Computed values

According to an optimally tuned hybrid (PBE-based), LiSr<sub>3</sub>AlSb<sub>2</sub>Se<sub>2</sub> (P2<sub>1</sub>/c) has a tuned short-range exact-exchange mixing parameter of 31.0 % and a Wannier function spread (tuning orbital) of 3.85 Å².
At the an optimally tuned hybrid (PBE-based) level, CuMg2GaSe4 (I-42m) shows a tuned short-range exact-exchange mixing parameter of 28.1 % and a Wannier function spread (tuning orbital) of 0.70 Å².